First-principles data

| Compound | Space group | System | Functional | Result |
|---|---|---|---|---|
| Al₄V₂O₉ | P-3c1 | - | r2SCAN+U | maximum local spin magnetic moment μ_spin within a sphere 1.53 μ_B; stabilization energy of the best altermagnetic state over the best competing magnetic state -4.4 meV per magnetic atom |
| Sr₄Hf₃TiO₁₂ | P-1 | - | r²SCAN | elastic constant C44 98.9 GPa; elastic constant C55 99.6 GPa; elastic constant C66 83.6 GPa; elastic constant C14 -1.2 GPa; elastic constant C15 -6.9 GPa; elastic constant C16 -1.9 GPa |
| Mg₂Zr₂Ti | I4/mmm | - | r²SCAN | mass density 4.27 g/cm³; E_compound − E_competing phases 5 meV atom⁻¹; cohesive energy per atom 3.90 eV atom⁻¹; density of states at the Fermi level 0.58 per eV per atom |
| RbNa2NiO2 | I4/mmm | (100) surface, 9.3 Å film | r²SCAN | maximum local spin moment 0.859 μ_B |
| NiAsO₄ | I4₁md | for T = 300 K | r2SCAN+U | κ_L,a 12 W/m·K; lattice thermal conductivity along the b axis 12 W/m·K; κ_L,c 24 W/m·K |
| KSrHfTaN4 | P4/nmm | - | r²SCAN | net magnetization 0.0 μB/atom |
| Y3IrO | Cmcm | - | r²SCAN | average Bader volume per Y atom 16.7 Å^3; average Bader volume per Ir atom 36.2 Å^3; average Bader volume per O atom 14.5 Å^3 |
| P4/mmm FePt(001)/I4₁md NbAs(001) interface | - | - | r2SCAN+rVV10 | closest atomic contact across the interface 2.53 angstrom |
| Sn5C3 | R3m | - | HSE06 | cell volume per atom 20 Å³/atom |
| CrTcO₄Cl | P-1 | - | r2SCAN+U | valence-band separation E_v1 − E_v2 within the VBM spin channel 0.13 eV |
| MgPdZn₂ | Pmmn | - | r²SCAN | reflectance at a wavelength of 450 nm 53 %; reflectance at a wavelength of 550 nm 64 %; reflectance at a wavelength of 633 nm 77 %; reflectance at a wavelength of 650 nm 78 % |
| ZrCoGe3 | Pbcm | - | r²SCAN | n(Ge 4p) per atom summed over filled states 2.7; occupied Ge 4p band center relative to the Fermi level -3.35 eV |